Computed values

Compound	Space group	Theory	Result
MnPd3Zn2	Cmmm	DFT (r2SCAN)	ρλ figure of merit along the worst transport axis 34.4 ×10⁻¹⁶ Ω m²
hexagonal C2 Si1 Sn1 V4	P-6m2	DFT (r2SCAN)	ρλ figure of merit along the worst transport axis 32.7 ×10⁻¹⁶ Ω m²; spin polarization of the current -2 %
orthorhombic Al1 C2 V4	Cmcm	DFT (r2SCAN)	ρλ figure of merit along the worst transport axis 32.3 ×10⁻¹⁶ Ω m²
orthorhombic H6 Ti5	Immm	DFT (r2SCAN)	ρλ figure of merit along the worst transport axis 35.8 ×10⁻¹⁶ Ω m²; spin polarization of the current 2 %
tetragonal Fe2 Ni1 Si1	I4/mmm	DFT (r2SCAN)	ρλ figure of merit along the worst transport axis 10.8 ×10⁻¹⁶ Ω m²; spin polarization of the current 52 %
tetragonal In1 Rh4 Sn3 Sr2	P-4m2	DFT (r2SCAN)	ρλ figure of merit along the worst transport axis 30.3 ×10⁻¹⁶ Ω m²
tetragonal Ge4 La2 Pd3 Rh1	P-4m2	DFT (r2SCAN)	ρλ figure of merit along the worst transport axis 53.6 ×10⁻¹⁶ Ω m²
AgGa8Al6	P-3	DFT (r2SCAN)	ρλ figure of merit along the worst transport axis 14.7 ×10⁻¹⁶ Ω m²
HfVSi	P4/nmm	DFT (r2SCAN)	ρλ figure of merit along the worst transport axis 29.3 ×10⁻¹⁶ Ω m²
La2Zn2Sn	P4/mbm	DFT (r2SCAN)	ρλ figure of merit along the worst transport axis 24.2 ×10⁻¹⁶ Ω m²
tetragonal Al8 Hf1	I4/mmm	DFT (r2SCAN)	ρλ figure of merit along the worst transport axis 12.6 ×10⁻¹⁶ Ω m²
monoclinic Al9 Rh3 Sc2	C2/c	DFT (r2SCAN)	ρλ figure of merit along the worst transport axis 36.5 ×10⁻¹⁶ Ω m²
Sr2Pt3CuSi4	P-4m2	DFT (r2SCAN)	ρλ figure of merit along the worst transport axis 33.8 ×10⁻¹⁶ Ω m²
monoclinic Ag2 F8 Ni1 Rh1	P2/m	r²SCAN+U	ρλ figure of merit along the worst transport axis 591 ×10⁻¹⁶ Ω m²; spin polarization of the current 100 %
tetragonal Ba1 In2 Sr1	P4/mmm	DFT (r2SCAN)	ρλ figure of merit along the worst transport axis 42.7 ×10⁻¹⁶ Ω m²
orthorhombic Ge2 Pt1 Rb1	Cmcm	DFT (r2SCAN)	ρλ figure of merit along the worst transport axis 49.5 ×10⁻¹⁶ Ω m²
orthorhombic Co1 La3	Cmcm	DFT (r2SCAN)	ρλ figure of merit along the worst transport axis 23.5 ×10⁻¹⁶ Ω m²; spin polarization of the current -1 %
Fe2(PO4)3	R-3c	r²SCAN+U	ρλ figure of merit along the worst transport axis 592 ×10⁻¹⁶ Ω m²; spin polarization of the current -100 %
hexagonal Co1 Ir3	P-6m2	DFT (r2SCAN)	ρλ figure of merit along the worst transport axis 17.1 ×10⁻¹⁶ Ω m²
tetragonal Fe1 Si1 Sm1	P4/nmm	DFT (r2SCAN)	ρλ figure of merit along the worst transport axis 35.6 ×10⁻¹⁶ Ω m²
monoclinic Mo2 V2 W1	C2/m	DFT (r2SCAN)	ρλ figure of merit along the worst transport axis 10.6 ×10⁻¹⁶ Ω m²
NiSiAsO	P4/nmm	DFT (r2SCAN)	ρλ figure of merit along the worst transport axis 36.4 ×10⁻¹⁶ Ω m²
tetragonal Ga12 Y3 Zn1	P4/mmm	DFT (r2SCAN)	ρλ figure of merit along the worst transport axis 23.6 ×10⁻¹⁶ Ω m²
tetragonal As3 Ni4 Sb1 Sr2	P-4m2	DFT (r2SCAN)	ρλ figure of merit along the worst transport axis 33.3 ×10⁻¹⁶ Ω m²
orthorhombic Mn1 Ti3	Cmcm	DFT (r2SCAN)	ρλ figure of merit along the worst transport axis 17.6 ×10⁻¹⁶ Ω m²; spin polarization of the current 44 %
orthorhombic Ir3 Sc2 Zr1	Cmmm	DFT (r2SCAN)	ρλ figure of merit along the worst transport axis 31.6 ×10⁻¹⁶ Ω m²
tetragonal As5 Sr8 Te1	I-4	r²SCAN+rVV10	ρλ figure of merit along the worst transport axis 54.8 ×10⁻¹⁶ Ω m²
orthorhombic Pd1 Ti1 Zr1	Amm2	DFT (r2SCAN)	ρλ figure of merit along the worst transport axis 31.3 ×10⁻¹⁶ Ω m²; spin polarization of the current 4 %
monoclinic Ag1 Sb1 Te3 Tl1	P21/m	r²SCAN+rVV10	ρλ figure of merit along the worst transport axis 81.7 ×10⁻¹⁶ Ω m²
orthorhombic Bi1 Te3 Y4	Cmmm	r²SCAN+rVV10	ρλ figure of merit along the worst transport axis 17.3 ×10⁻¹⁶ Ω m²
Mg2Ag5In	Pbam	DFT (r2SCAN)	ρλ figure of merit along the worst transport axis 12.1 ×10⁻¹⁶ Ω m²
Y6Ir2O	P21/c	DFT (r2SCAN)	ρλ figure of merit along the worst transport axis 40.8 ×10⁻¹⁶ Ω m²; spin polarization of the current -6 %